1. tetragonal Sr2Cu3ZnSb4 (#115): DFT-r2SCAN resistivity × MFP, worst axis 535 ×10⁻¹⁶ Ω m²
2. tetragonal NiCu4Zn15 (#123): DFT-r2SCAN resistivity × MFP, worst axis 10.3 ×10⁻¹⁶ Ω m²
3. rhombohedral Ac2Rh (#166): r2SCAN+rVV10 resistivity × MFP, worst axis 22.9 ×10⁻¹⁶ Ω m², transport spin polarization -3 %
4. tetragonal LaYAg2Bi4 (#99): r2SCAN+rVV10 resistivity × MFP, worst axis 47.4 ×10⁻¹⁶ Ω m²
5. rhombohedral GdAu3Al7 (#167): DFT-r2SCAN resistivity × MFP, worst axis 59.0 ×10⁻¹⁶ Ω m²
6. orthorhombic Ba3Ca4Ag4 (#71): DFT-r2SCAN resistivity × MFP, worst axis 29.9 ×10⁻¹⁶ Ω m²
7. tetragonal WFeNi2 (#119): DFT-r2SCAN resistivity × MFP, worst axis 10.1 ×10⁻¹⁶ Ω m², transport spin polarization -1 %
8. orthorhombic Ca4IrZn3 (#25): DFT-r2SCAN resistivity × MFP, worst axis 34.6 ×10⁻¹⁶ Ω m²
9. orthorhombic FePt3Cu2 (#65): DFT-r2SCAN resistivity × MFP, worst axis 22.8 ×10⁻¹⁶ Ω m²
10. tetragonal Mg3In4 (#139): DFT-r2SCAN resistivity × MFP, worst axis 11.7 ×10⁻¹⁶ Ω m²
11. FeCoPt6 (P4/mmm): DFT-r2SCAN resistivity × MFP, worst axis 10.5 ×10⁻¹⁶ Ω m²
12. orthorhombic Cr3GeN (#63): DFT-r2SCAN resistivity × MFP, worst axis 76.0 ×10⁻¹⁶ Ω m²
13. monoclinic Mn2Al3Si2 (#8): DFT-r2SCAN resistivity × MFP, worst axis 73.9 ×10⁻¹⁶ Ω m²
14. tetragonal CrSb2F (#139): DFT-r2SCAN resistivity × MFP, worst axis 37.4 ×10⁻¹⁶ Ω m²
15. rhombohedral MgHf3Rh4 (#166): DFT-r2SCAN resistivity × MFP, worst axis 10.0 ×10⁻¹⁶ Ω m²
16. orthorhombic Ta2NiRh2 (#36): DFT-r2SCAN resistivity × MFP, worst axis 24.4 ×10⁻¹⁶ Ω m²
17. tetragonal Sc2CoZnC (#123): DFT-r2SCAN resistivity × MFP, worst axis 20.2 ×10⁻¹⁶ Ω m²
18. tetragonal Ca4ZnAl (#123): DFT-r2SCAN resistivity × MFP, worst axis 17.0 ×10⁻¹⁶ Ω m², transport spin polarization -1 %
19. tetragonal Sc4NiAl3 (#123): DFT-r2SCAN resistivity × MFP, worst axis 24.5 ×10⁻¹⁶ Ω m²
20. orthorhombic Y2Ni3 (#43): DFT-r2SCAN resistivity × MFP, worst axis 38.3 ×10⁻¹⁶ Ω m²
21. monoclinic Zr2AuGa2 (#12): DFT-r2SCAN resistivity × MFP, worst axis 30.1 ×10⁻¹⁶ Ω m²
22. monoclinic Ag3InAl (#14): DFT-r2SCAN resistivity × MFP, worst axis 14.3 ×10⁻¹⁶ Ω m²
23. monoclinic Ca3Au8Sn3 (#12): DFT-r2SCAN resistivity × MFP, worst axis 25.6 ×10⁻¹⁶ Ω m²
24. ZrTi2Bi (Cmcm): DFT-r2SCAN resistivity × MFP, worst axis 85.7 ×10⁻¹⁶ Ω m²
25. orthorhombic Sr3Cu4 (#63): DFT-r2SCAN resistivity × MFP, worst axis 38.2 ×10⁻¹⁶ Ω m²
26. tetragonal Li2Mg2PdCuSn2 (#115): DFT-r2SCAN resistivity × MFP, worst axis 23.8 ×10⁻¹⁶ Ω m²
27. tetragonal Rh12Ir3Cu (#123): DFT-r2SCAN resistivity × MFP, worst axis 9.07 ×10⁻¹⁶ Ω m²
28. rhombohedral Sc2Fe3Ga (#166): DFT-r2SCAN resistivity × MFP, worst axis 25.4 ×10⁻¹⁶ Ω m²
29. La2ScMg6 (P6/mmm): DFT-r2SCAN resistivity × MFP, worst axis 24.8 ×10⁻¹⁶ Ω m²
30. tetragonal Sc5Ru4Cu (#123): DFT-r2SCAN resistivity × MFP, worst axis 11.2 ×10⁻¹⁶ Ω m²
31. CaPd3Bi (Imma): DFT-r2SCAN resistivity × MFP, worst axis 31.6 ×10⁻¹⁶ Ω m²
32. orthorhombic Y3Ge2S (#71): DFT-r2SCAN resistivity × MFP, worst axis 33.1 ×10⁻¹⁶ Ω m²